compound	space group	method	remark	result
MgPb2Se3	P-3m1, no. 164	PET-OMAD-S (machine-learned potential)	-	cell volume V (Z = 1) 153.9 Å³
CaO3Ti	R-3c, no. 167	r2SCANh	-	unit cell volume (hexagonal axes, Z = 6) 333.6 Å³; volume per atom 11.12 Å³
AlCl6In	C2, no. 5	r2SCAN+rVV10	-	cell volume V 385.7 Å³; number of formula units Z 2
GeHfO3	Amm2	SevenNet-0 (machine-learned potential)	-	volume of the unit cell 140.4 Å³; number of atoms in the cell 10
K4SSe	P4/mmm, no. 123	DFT-HSE06	-	conventional cell volume 216.3 Å³; number of formula units Z 1
B2O6Rb3Sc	P-3m1, no. 164	DFT-r2SCAN	-	unit-cell volume (Z = 1) 178.7 Å³; volume per atom 14.89 Å³
SrCu4P2	R-3m	DFT-HSE06	-	cell volume (hexagonal axes, Z = 3) 335.2 Å³; volume per atom 15.96 Å³
BiDy3Ge3S12	P1, no. 1	DFT-r2SCAN	-	unit-cell volume (Z = 2) 836.4 Å³; volume per atom 22.01 Å³
SrTe3	P-42_1m, no. 113	DFT-PBEsol	-	conventional cell volume (8 atoms) 250.2 Å³
Mn12P7Sm2	P-6, no. 174	DFT-r2SCAN	-	volume of the conventional unit cell (Z = 1) 303.4 Å³; volume per atom 14.45 Å³
M'-YTaO4	P2/c	DFT-PBEsol	-	unit cell volume 145.3 Å³; number of formula units Z 2
O5SiW	C2/c, no. 15	B1WC	-	unit cell volume 356.3 Å³; number of formula units Z 4
PtSiZr	Pnma, no. 62	PET-OMAD-S (machine-learned potential)	-	volume of the conventional unit cell 192.6 Å³; number of formula units Z 4
Mg6BSi2	P-62m	SevenNet-l3i5 (machine-learned potential)	-	cell volume (Z = 1) 161.7 Å³
PbSi9	R3m, no. 160	MACE-MPA-0 (machine-learned potential)	-	volume of the conventional unit cell (hexagonal axes) 665.7 Å³; number of formula units Z 3; volume per atom 22.19 Å³
CaTi3O7	Pnma	DFT-r2SCAN	-	unit cell volume (44 atoms) 583.4 Å³; volume per atom 13.26 Å³
MgTa2N3	P63/mcm	DFT-r2SCAN	-	unit cell volume 245.3 Å³; number of atoms in the cell 24
RbNaZnO2	C2/c	SevenNet-0 (machine-learned potential)	-	conventional cell volume (20 atoms) 329.7 Å³; volume per atom 16.48 Å³
ISSm	Pca2_1, no. 29	DFT-PBE	-	conventional cell volume 362.5 Å³; number of atoms in the cell 12
CaO4Y2	Pnma, no. 62	DFT-r2SCAN	-	unit cell volume (28 atoms) 386.4 Å³; volume per atom 13.80 Å³
B2Os5SiTa2	P4/mbm, no. 127	DFT-r2SCAN	-	cell volume V 255.0 Å³; number of formula units Z 2; volume per atom 12.75 Å³
Ni4Rh	I4/mmm, no. 139	DFT-r2SCAN	doubtful	unit cell volume 113.4 Å³; number of atoms in the cell 10; volume per atom 11.34 Å³
Hf2NbCo3	P-3m1	DFT-r2SCAN	-	cell volume V (Z = 1) 92.58 Å³
Te2Y	P4/nmm, no. 129	DFT-HSE06	-	conventional cell volume 172.9 Å³; number of formula units Z 2